Computed values

[r2SCAN+rVV10 with HSE06 band edges] monoclinic Ba3As14 [P21/c, #14], Se_As, atomic position 4e: 0.39, 0.56, 0.82: PL FWHM (300 K, hole capture, initial charge 0) = 0.35 eV
[r2SCAN+rVV10] monoclinic MnTi4Te8 [C2/m, #12]: log-log slope of magnetic moment versus volume = 1.51, bulk modulus under hydrostatic loading = 38.5 GPa
[r2SCAN+rVV10] NbSbF10 [P-1]: magnitude of e²qQ/h at the Sb site = 123 MHz, maximum antimony nuclear quadrupole resonance (NQR) frequency = 34.1 MHz
[r2SCAN+U+rVV10] Li2TlMnCl6 [P-1]: E_hull = 69 meV atom⁻¹, density ρ = 3.25 g/cm^3, DFT+SOC formation energy = -1.526 eV atom⁻¹
[r²SCAN] V3Ni/ZrO2 interface (remark: a learned potential made the glass; this method failed a lab check: effective work function on HfO₂): eWF = 4.04 eV
[r²SCAN] tetragonal Hf4CuAu [P4/mmm, #123]: interband imaginary permittivity ε″ at 0.5 eV = 68, interband imaginary permittivity ε″ at 0.75 eV = 48, interband imaginary permittivity ε″ at 1 eV = 36, interband imaginary permittivity ε″ at 1.25 eV = 27, interband imaginary permittivity ε″ at 1.5 eV = 24, interband imaginary permittivity ε″ at 2 eV = 19
[r2SCAN+DMFT at 600 K with a fixed double counting, paramagnetic] hexagonal Mo2Mn3Ge [P63/mmc, #194], double counting: fixed, bands: r2scan, kelvin: 600: DMFT spectral gap in the paramagnetic state = 0.0 eV, maximum persistent local moment μ_loc (one Cartesian component, paramagnetic DMFT) = 1.20 Bohr magnetons, maximum root-mean-square z component of the instantaneous local moment in DMFT = 2.27 Bohr magnetons
[HSE06+BSE] YAlF6 [Fm-3m]: binding energy of the first direct exciton = 2.317 eV, energy of the lowest optically active exciton = 8.067 eV, BSE refractive index at 589 nm = 1.451
[LMBJ] tetragonal YInO2S [P4mm, #99] (remark: doubtful): hole effective mass (harmonic mean over directions) = 1.013 mₑ
[r2SCAN+U] orthorhombic CaCo2O4 [Pnma, #62]: high-frequency dielectric constant = 6.26, lattice contribution to the static dielectric constant = 4.06, refractive index = 2.50, linear birefringence = 0.159, reflectance in the transparent region below the gap = 0.184, electronic polarizability = 9.94 Å³ per formula unit
[r2SCAN+U] NiCr2O4 [Ima2], neutral Cr vacancy, site 4a at 0 0 0.5, Cr-rich: ΔM_net = 2 Bohr magnetons
[r²SCAN] rhombohedral Ti2Fe3Ge2 [R3m, #160]: E_form = -0.25 eV atom⁻¹
[r2SCAN with HSE06 band edges] orthorhombic BaF2 [Pnma], O on F's site, site 4c at 0.36 0.25 0.43, in the growth that favours it most: E_f(q = +1, E_F = E_VBM) = -0.57 eV, E_f(q = 0, E_F = E_VBM) = 1.31 eV, E_f(q = -1, E_F = E_VBM) = 5.48 eV
[r²SCAN] orthorhombic KCuZrS3 [Cmcm, #63]: E_hull = 0.0 meV atom⁻¹, cohesive energy (E_coh) = 4.71 eV atom⁻¹, density ρ = 3.71 g/cm^3
[r2SCAN, from the Fermi surface] rhombohedral InSb2Te4 [R-3m, #166]: average Drude plasma frequency = 2.54 eV
[r²SCAN] cubic LiMgHgBi [F-43m, #216]: E_hull = 70 meV atom⁻¹, cohesive energy (E_coh) = 1.84 eV atom⁻¹, density ρ = 8.00 g/cm^3, DFT+SOC formation energy = -0.333 eV atom⁻¹
[r2SCAN+rVV10] trigonal Ba3Au2Zn2Sb4 [P-3m1, #164]: 5s orbital population per Sb atom (occupied states) = 1.8, centre of gravity of the occupied Sb 5s states with respect to the Fermi energy = -9.60 eV, 5p orbital population per Sb atom (occupied states) = 4.6, centre of gravity of the occupied Sb 5p states with respect to the Fermi energy = -2.66 eV
[HISS] tetragonal V3B2 [P4/mbm, #127], Y_V (12-fold site), 1 of 18 replaced: density of states within about 0.4 eV of the Fermi energy = 0.317 states/eV per atom
[r2SCAN with HSE06 band edges] monoclinic Ba6Sc2Al4O15 [P2/c, #13], Sc_Al, Wyckoff site 4g, x = 0.25, y = 0.25, z = 0.05 (remark: further charges may be stable): E(0/-) - E_VBM = 4.75 eV, E_CBM - E(0/-) = 0.63 eV, E(-/2-) - E_VBM = 5.19 eV
[PBEsol] hexagonal Mg3Y3CuGe2 [P-62m, #189]: E_form = -0.62 eV atom⁻¹
[PET-OMat-S (machine-learned potential)] Y2Al3BN6 [R3]: isotropic shear modulus μ (Hill approximation) = 42.94 GPa, E_VRH = 116.0 GPa, single-crystal elastic constant C11 = 246.3 GPa, single-crystal elastic constant C12 = 106.6 GPa, single-crystal elastic constant C13 = 89.24 GPa, single-crystal elastic constant C33 = 146.8 GPa
[r²SCAN] tetragonal Mn3GeC [I4/mcm, #140]: average phonon frequency of the Mn atoms = 226 1/cm, average phonon frequency of the Ge atoms = 177 1/cm, average phonon frequency of the C atoms = 562 1/cm
[r2SCAN with spin–orbit coupling] monoclinic MgCd2WO6 [P21/c, #14]: magnitude of the valence-band spin splitting = 0.00 meV, valence-band spin-splitting constant = 0.00 eV Å, spin-orbit-induced spin splitting in the conduction band = 0.00 meV, linear spin-splitting coefficient of the conduction band = 0.00 eV Å
[r²SCAN] cubic Be4TeO7 [F-43m, #216]: ω_max = 1022 1/cm, highest LO phonon frequency at Γ = 1022 1/cm, ⟨ω_ph⟩ = 563 1/cm, Debye temp. (from avg. phonon frequency) = 1079 K, widest phononic band gap = 31 1/cm, E_ZPE = 104.6 meV atom⁻¹